DFT results

Ir2YCa6 [C2/c] / r²SCAN / cell volume V (Z = 4): 1113 Å³ / volume per atom: 30.92 Å³
D03-ordered Fe3Cr / r²SCAN / cell volume V: 191.0 Å³ / number of formula units Z: 4
Sr2CdBiSb [Cmc21] / r²SCAN / cell volume V (Z = 4): 695.0 Å³
FePdCo3 [Cmcm] / MACE-MPA-0 (machine-learned potential) / cell volume V: 246.5 Å³ / number of formula units Z: 4
WC-type VN / GGA-PBE / cell volume V: 17.20 Å³ / number of formula units Z: 1 / volume per atom: 8.598 Å³
TiHf2ZrN4 [Cm] / GGA-PBE / cell volume V: 180.1 Å³ / number of formula units Z: 2
Ga3P2As [Imm2] / GGA-PBE / cell volume V (12 atoms): 263.4 Å³ / volume per atom: 21.95 Å³
Sn3AgZr5 [P63/mcm] / SevenNet-l3i5 (machine-learned potential) / cell volume V: 397.0 Å³ / number of formula units Z: 2 / volume per atom: 22.05 Å³
Al7MgCaSr [P-4m2] / r²SCAN / cell volume V (20 atoms): 443.4 Å³
BiScB2O6 [R-3] / r2SCAN+rVV10 / cell volume V (hexagonal axes): 339.3 Å³ / number of atoms in the cell: 30 / volume per atom: 11.31 Å³
Mg2Cu [Fddd] / r2SCAN+D4 / cell volume V (48 atoms): 843.8 Å³
ZnPbTe2 [P-4m2] / DFT-LDA / cell volume V (Z = 1): 143.6 Å³
SnHfO2S [P4/mmm] / GGA-PBEsol / cell volume V (Z = 1): 85.07 Å³
PbZrSe3 [Pnma] / SevenNet-l3i5 (machine-learned potential) / cell volume V (20 atoms): 566.8 Å³ / volume per atom: 28.34 Å³
NiCu2Ag [F-43m] / SevenNet-0 (machine-learned potential) / cell volume V: 209.9 Å³ / number of formula units Z: 4 / volume per atom: 13.12 Å³
InSb2Se3 [C2/m] / r2SCAN+rVV10 / cell volume V (Z = 4): 759.4 Å³
Mn3Ga4 [C2/m] / r²SCAN / cell volume V (14 atoms): 217.4 Å³ / volume per atom: 15.53 Å³
zircon-type ScAsO4 [I41/amd] / r²SCAN / cell volume V: 279.4 Å³ / number of formula units Z: 4 / volume per atom: 11.64 Å³
MoSSe [Cm] / GFN1-xTB (tight binding) (remark: doubtful: it relaxed to a cell whose proportions differ from the given one's by over 8%) / cell volume V: 226.1 Å³ / number of atoms in the cell: 12
ScYN2 [P4/mmm] / GGA-PBE / cell volume V (Z = 1): 52.96 Å³
C15 Bi2Rb / GGA-PBEsol / cell volume V (24 atoms): 866.6 Å³
GaScGe [P63/mmc] / r²SCAN / cell volume V: 107.1 Å³ / number of formula units Z: 2
MoTaLiO6 [P31c] / DFT-LDA / cell volume V (18 atoms): 187.7 Å³
LiBa2O6Br [Fm-3m] / GGA-PBEsol / cell volume V: 513.5 Å³ / number of atoms in the cell: 40